Computed values

We ran r²SCAN on hexagonal intermetallic SrPd2Al in No. 194 and found that its bare Drude plasma energy is 5.67 eV, its unscreened plasma energy (minimum over polarisation directions) is 3.51 eV, its lowest plasmon frequency is 10.57 eV, its localised surface plasmon Q factor (−ε_1/ε_2) for 633 nm light is 1.1, its solar-weighted absorptance of an optically thick sample is 33 % and its daylight transmittance of a 10 nm film is 55 %.
When hexagonal intermetallic Hf5CuPb3 in No. 193 is calculated with r²SCAN, the bare Drude plasma energy is 2.92 eV, the unscreened plasma energy (minimum over polarisation directions) is 1.87 eV, the lowest plasmon frequency is 15.68 eV, the solar-weighted absorptance of an optically thick sample is 48 %, the daylight transmittance of a 10 nm film is 24 % and the width of the hyperbolic region is 0.00 eV.
We ran r²SCAN on La2Rh3Cu7 in P2/m and found that its bare Drude plasma energy is 3.60 eV, its unscreened plasma energy (minimum over polarisation directions) is 2.65 eV, its lowest plasmon frequency is 9.32 eV, its localised surface plasmon Q factor (−ε_1/ε_2) for 633 nm light is 0.26, its solar-weighted absorptance of an optically thick sample is 39 % and its daylight transmittance of a 10 nm film is 22 %.
We ran r²SCAN on cubic lanthanum ruthenium phosphide LaRuP in No. 198 and found that its bare Drude plasma energy is 2.16 eV, its lowest plasmon frequency is 14.45 eV, its localised surface plasmon Q factor (−ε_1/ε_2) for 633 nm light is 0.10, its solar-weighted absorptance of an optically thick sample is 45 %, its daylight transmittance of a 10 nm film is 23 % and its mean imaginary dielectric constant ε₂ due to interband transitions at wavelengths of 800 to 2500 nm is 29.
When monoclinic La4 Pd1 S1 Se2 in No. 10 is calculated with r2SCAN+rVV10, the bare Drude plasma energy is 2.55 eV, the unscreened plasma energy (minimum over polarisation directions) is 2.18 eV, the lowest plasmon frequency is 1.94 eV, the width of the transparent region above the plasmon frequency is 0.00 eV, the solar-weighted absorptance of an optically thick sample is 56 % and the daylight transmittance of a 10 nm film is 60 %.
We ran r²SCAN on cubic intermetallic Mg2IrAg in No. 225 and found that its bare Drude plasma energy is 6.41 eV, its lowest plasmon frequency is 11.31 eV, its localised surface plasmon Q factor (−ε_1/ε_2) for 633 nm light is 0.88, its solar-weighted absorptance of an optically thick sample is 28 %, its daylight transmittance of a 10 nm film is 33 % and its mean imaginary dielectric constant ε₂ due to interband transitions at wavelengths of 800 to 2500 nm is 35.
We ran r²SCAN on monoclinic intermetallic Nb6Ru2Al in No. 12 and found that its bare Drude plasma energy is 4.19 eV, its unscreened plasma energy (minimum over polarisation directions) is 3.37 eV, its lowest plasmon frequency is 14.59 eV, its localised surface plasmon Q factor (−ε_1/ε_2) for 633 nm light is 0.11, its solar-weighted absorptance of an optically thick sample is 35 % and its daylight transmittance of a 10 nm film is 14 %.
We ran r²SCAN on tetragonal strontium platinum aluminum silicide SrPt2AlSi in No. 119 and found that its bare Drude plasma energy is 5.66 eV, its unscreened plasma energy (minimum over polarisation directions) is 3.36 eV, its lowest plasmon frequency is 15.27 eV, its localised surface plasmon Q factor (−ε_1/ε_2) for 633 nm light is 1.0, its solar-weighted absorptance of an optically thick sample is 31 % and its daylight transmittance of a 10 nm film is 33 %.
We ran r²SCAN on MgCu6Zn6 in Immm and found that its bare Drude plasma energy is 6.84 eV, its unscreened plasma energy (minimum over polarisation directions) is 6.56 eV, its lowest plasmon frequency is 12.11 eV, its localised surface plasmon Q factor (−ε_1/ε_2) for 633 nm light is 0.98, its solar-weighted absorptance of an optically thick sample is 22 % and its daylight transmittance of a 10 nm film is 19 %.
We ran r²SCAN on tetragonal As1 P1 Ru2 Sr1 in No. 107 and found that its bare Drude plasma energy is 3.58 eV, its unscreened plasma energy (minimum over polarisation directions) is 3.29 eV, its lowest plasmon frequency is 17.92 eV, its solar-weighted absorptance of an optically thick sample is 55 %, its daylight transmittance of a 10 nm film is 32 % and its width of the hyperbolic region is 0.00 eV.
We ran r²SCAN on cubic intermetallic MgRh2Al in No. 225 and found that its bare Drude plasma energy is 6.28 eV, its lowest plasmon frequency is 18.51 eV, its localised surface plasmon Q factor (−ε_1/ε_2) for 633 nm light is 0.23, its solar-weighted absorptance of an optically thick sample is 39 %, its daylight transmittance of a 10 nm film is 31 % and its mean imaginary dielectric constant ε₂ due to interband transitions at wavelengths of 800 to 2500 nm is 16.
When PdCuZnIn in F-43m is calculated with r²SCAN, the bare Drude plasma energy is 8.80 eV, the lowest plasmon frequency is 12.35 eV, the localised surface plasmon Q factor (−ε_1/ε_2) for 633 nm light is 4.7, the solar-weighted absorptance of an optically thick sample is 23 %, the daylight transmittance of a 10 nm film is 57 % and the mean imaginary dielectric constant ε₂ due to interband transitions at wavelengths of 800 to 2500 nm is 0.83.
We ran r2SCAN+rVV10 on orthorhombic calcium gold antimonide Ca2AuSb in No. 38 and found that its bare Drude plasma energy is 1.34 eV, its unscreened plasma energy (minimum over polarisation directions) is 0.93 eV, its lowest plasmon frequency is 11.79 eV, its solar-weighted absorptance of an optically thick sample is 60 %, its daylight transmittance of a 10 nm film is 27 % and its width of the hyperbolic region is 0.00 eV.
When tetragonal intermetallic Ta2VRh in No. 123 is calculated with r²SCAN, the bare Drude plasma energy is 4.68 eV, the unscreened plasma energy (minimum over polarisation directions) is 3.80 eV, the lowest plasmon frequency is 16.30 eV, the localised surface plasmon Q factor (−ε_1/ε_2) for 633 nm light is 0.12, the solar-weighted absorptance of an optically thick sample is 37 % and the daylight transmittance of a 10 nm film is 17 %.
We ran r²SCAN on tetragonal As1 Bi1 O1 Ru1 in No. 129 and found that its bare Drude plasma energy is 2.83 eV, its unscreened plasma energy (minimum over polarisation directions) is 1.44 eV, its lowest plasmon frequency is 10.21 eV, its solar-weighted absorptance of an optically thick sample is 57 %, its daylight transmittance of a 10 nm film is 25 % and its width of the hyperbolic region is 0.09 eV.
When Cr3Ga in Pm-3n is calculated with r²SCAN, the bare Drude plasma energy is 2.03 eV, the lowest plasmon frequency is 17.80 eV, the solar-weighted absorptance of an optically thick sample is 50 %, the daylight transmittance of a 10 nm film is 23 % and the mean imaginary dielectric constant ε₂ due to interband transitions at wavelengths of 800 to 2500 nm is 28.